Compound; Symmetry; System; Functional; Remark; Result
Y₃Ag₃TiS₈; R3̄m; -; r2SCAN; -; "pressure derivative of the band gap -38.7 meV/GPa; calculated volumetric deformation potential of the energy gap 2.35 eV; calculated hydrostatic deformation potential of the lowest direct gap (dE/d ln V) 2.14 eV; hydrostatic bulk modulus 60.7 GPa"
Mg2Al3CrS8; R-3m; at 300 K; r2SCAN; -; "third-order anharmonic force in classically sampled thermal configurations as a percent of the harmonic force 16; percentage share of four-phonon interactions in the scattering of heat-conducting phonons 4; percentage contribution of tunneling to thermal conductivity 3"
V₂Ni₉Sb; P4/mmm; -; r²SCAN + spin-orbit coupling; -; "magnetocrystalline anisotropy coefficient 0.070 MJ/m³; magnetic anisotropy ΔE 0.030 meV per magnetic atom"
(PCl₄)(ICl₂); P4̄2₁m; -; r²SCAN+rVV10; -; "avg. Bader charge (P) 2.90 e; avg. Bader charge (I) 0.31 e; avg. Bader charge (Cl) -0.53 e"
K2MgTe2; Ibam; -; r²SCAN+SOC; -; volume per atom 37.9 Å^3/atom
B11 TiAu; -; Pt atom occupying a Ti lattice site (Pt_Ti), 1 out of 16; HSE12; -; DOS within ~0.4 eV of EF 0.365 states/eV per atom
ScTi₅N₃; P2/m; -; r2SCAN; -; bulk modulus K 197 GPa
C₁₂H₉ClN₂O₄S; Cc; -; HSE06; -; "calculated direct band gap 3.10 eV; calculated band gap including spin-orbit coupling 3.06 eV"
CsRb₅Te₃; Pnma; -; DD-r²SCANH with spin-orbit coupling; -; bandgap difference (lowest direct − fundamental, DD-r2SCANH) 0.00 eV
Ba₂MgBi₂; Cmc2₁; -; r²SCAN and r²SCAN+rVV10; signs depend on the cell's orientation; "electronic contribution to the Pockels coefficient r23 0.37 pm/V; electronic contribution to the Pockels coefficient r33 0.63 pm/V; electronic contribution to the Pockels coefficient r42 0.36 pm/V; electronic contribution to the Pockels coefficient r13 0.33 pm/V; electronic contribution to the Pockels coefficient r51 0.34 pm/V"
Ca₂Mg₂GeSi; P4mm; -; r2SCAN; may be too low, without LO-TO splitting; ω_max 330 cm-1
2H-GaAs; -; -; r2SCAN; -; "EFG Vzz (Ga) 0.32 ×10²¹ V/m²; asymmetry parameter η of the Ga EFG tensor 0.00; magnitude of the Ga quadrupole coupling constant 1.34 MHz; frequency of the uppermost Ga NQR line 0.672 MHz; EFG Vzz (As) 1.02 ×10²¹ V/m²; asymmetry parameter η of the As EFG tensor 0.00"